DFT results

compound & space group & theory & volume [Å³ per atom] \\
\hline
Sc7ZrN8 & Fm-3m & r2SCAN & 11.4 \\